Calculated properties

With r2SCAN, we obtain for Mo6GaGe (No. 200) a mean Bader basin volume (Mo) of 15.2 Å³, a mean Bader basin volume (Ga) of 13.5 Å³ and a mean Bader basin volume (Ge) of 15.4 Å³.
Calculations on Ba5Mg4In4 (No. 87) with r2SCAN yield a mean Bader basin volume (Ba) of 35.9 Å³, a mean Bader basin volume (Mg) of 14.1 Å³ and a mean Bader basin volume (In) of 56.4 Å³.
Calculations on Y3Mg3IrPtCu (No. 174) with r2SCAN yield a mean Bader basin volume (Y) of 16.5 Å³, a mean Bader basin volume (Mg) of 7.8 Å³, a mean Bader basin volume (Ir) of 38.8 Å³, a mean Bader basin volume (Pt) of 38.0 Å³ and a mean Bader basin volume (Cu) of 38.5 Å³.
Calculations on HfNiGe (Pnma) with r2SCAN yield a mean Bader basin volume (Hf) of 13.8 Å³, a mean Bader basin volume (Ni) of 13.5 Å³ and a mean Bader basin volume (Ge) of 18.1 Å³.
With r2SCAN, we obtain for Cu4MnS4 (I-42m) a mean Bader basin volume (Cu) of 13.0 Å³, a mean Bader basin volume (Mn) of 10.5 Å³ and a mean Bader basin volume (S) of 22.2 Å³.
Calculations on SrMnNiP2 (No. 119) with r2SCAN yield a mean Bader basin volume (Sr) of 18.6 Å³, a mean Bader basin volume (Mn) of 11.4 Å³, a mean Bader basin volume (Ni) of 13.0 Å³ and a mean Bader basin volume (P) of 23.3 Å³.
With r2SCAN+rVV10, we obtain for C8H12O4S (No. 4) a mean Bader basin volume (C) of 7.3 Å³, a mean Bader basin volume (H) of 6.4 Å³, a mean Bader basin volume (O) of 14.4 Å³ and a mean Bader basin volume (S) of 26.7 Å³.
With r2SCAN+rVV10, we obtain for Y6Si2SbTe3 (No. 12) a mean Bader basin volume (Y) of 16.7 Å³, a mean Bader basin volume (Si) of 36.0 Å³, a mean Bader basin volume (Sb) of 40.3 Å³ and a mean Bader basin volume (Te) of 41.1 Å³.
Calculations on GaSi3C3N (Pm) with r2SCAN yield a mean Bader basin volume (Ga) of 9.6 Å³, a mean Bader basin volume (Si) of 4.1 Å³, a mean Bader basin volume (C) of 16.2 Å³ and a mean Bader basin volume (N) of 13.4 Å³.
With r2SCAN+rVV10, we obtain for AgSn2Se4 (No. 227) a mean Bader basin volume (Ag) of 23.6 Å³, a mean Bader basin volume (Sn) of 18.6 Å³ and a mean Bader basin volume (Se) of 30.8 Å³.
Calculations on Ba5Sr2Ca12 (P-1) with r2SCAN yield a mean Bader basin volume (Ba) of 47.4 Å³, a mean Bader basin volume (Sr) of 37.2 Å³ and a mean Bader basin volume (Ca) of 54.4 Å³.
Calculations on Fr2Rh3O4 (No. 69) with r2SCAN yield a mean Bader basin volume (Fr) of 41.7 Å³, a mean Bader basin volume (Rh) of 15.5 Å³ and a mean Bader basin volume (O) of 14.4 Å³.
Calculations on C12H12Cl3NO2 (P-1) with r2SCAN+rVV10 yield a mean Bader basin volume (C) of 8.0 Å³, a mean Bader basin volume (H) of 6.7 Å³, a mean Bader basin volume (O) of 17.4 Å³, a mean Bader basin volume (N) of 10.5 Å³ and a mean Bader basin volume (Cl) of 27.2 Å³.
With r2SCAN, we obtain for Ca3In3Ga8 (No. 71) a mean Bader basin volume (Ca) of 14.9 Å³, a mean Bader basin volume (In) of 26.3 Å³ and a mean Bader basin volume (Ga) of 22.4 Å³.
Calculations on TaFeIrPt (No. 47) with r2SCAN yield a mean Bader basin volume (Ta) of 12.1 Å³, a mean Bader basin volume (Fe) of 10.7 Å³, a mean Bader basin volume (Ir) of 17.7 Å³ and a mean Bader basin volume (Pt) of 17.8 Å³.
Calculations on Pd2InS3 (P-3m1) with r2SCAN yield a mean Bader basin volume (Pd) of 16.3 Å³, a mean Bader basin volume (In) of 19.5 Å³ and a mean Bader basin volume (S) of 20.7 Å³.